First-principles data

formula  symmetry  system  functional  result
Fe6Ga5  C2/m  (001) surface, ending in 2 Ga over 2 Fe  r2SCAN  E_vac − EF 4.2 eV
HfPd2  No. 70  -  BEEF-vdW  mean atomic volume 17 Å^3/atom
C4H10Hg2O6P2  P21/c  -  r2SCAN+rVV10  mean force-constant self-term for Hg 150 N/m; mean force-constant self-term for H 214 N/m; mean force-constant self-term for C 767 N/m; mean force-constant self-term for P 941 N/m; mean force-constant self-term for O 363 N/m
Ba4P  No. 43  -  r2SCAN+rVV10  modulus of rigidity (G) 6.8 GPa; elastic modulus 17.3 GPa; Poisson coefficient 0.28; calculated density 3.59 g/cm^3; bulk modulus of elasticity 13.1 GPa; universal elastic anisotropy index 0.62
CaPd2B  No. 180  -  r2SCAN  lightness (L*) 79; a* coordinate in CIELAB color space 5; b* value 12; CIE 1976 a,b chroma 13
Pd8In2Te  No. 123  -  r2SCAN  mean atomic volume 17 Å^3/atom
Sc3Ru2Cd  No. 123  -  r2SCAN  unscreened Drude plasma energy 5.28 eV; minimum unscreened plasma energy over polarizations 5.11 eV; ħω of the lowest plasmon 11.97 eV; αs (opaque sample) 44 %; luminous transmittance of a 10 nm thick film 32 %; hyperbolic window width 0.00 eV
La4Pd12Ge  No. 229  -  r2SCAN  Drude plasma frequency 3.38 eV; Fermi velocity vF (rms) 5.57 ×10⁵ m/s; ρλ 26.0 ×10⁻¹⁶ Ω m²
Ca2CuAuN  No. 11  -  r2SCAN  avg. Bader charge (Ca) 1.44 e; avg. Bader charge (Cu) 0.04 e; avg. Bader charge (Au) -1.16 e; avg. Bader charge (N) -1.76 e
C16H13ClO2  No. 4  -  r2SCAN+rVV10  electron occupation of the 3p subshell per chlorine atom 5.1; occupied Cl 3p band center relative to the valence band maximum -3.61 eV
BaIn3Bi2  No. 12  -  HSE06  calculated band gap including spin-orbit coupling 0.00 eV
ZrMnGa  No. 38  -  r2SCAN  magnetization M 0.0 μB per atom
BaSr3Zr4O12  No. 6  -  r2SCAN  NN Zr–O separation 2.08 Å; NN Sr–O separation 2.54 Å; NN Ba–O separation 2.68 Å
Na2Li2Mn2P2S  No. 107  -  r2SCAN  mean atomic volume 18 Å^3/atom
Pt2RhIn  I4/mmm  -  r2SCAN  R at λ = 450 nm 61 %; R at λ = 550 nm 59 %; R at λ = 633 nm 59 %; R at λ = 650 nm 59 %
K3NdSm2Te6  No. 12  -  r2SCAN+rVV10  mean atomic volume 36 Å^3/atom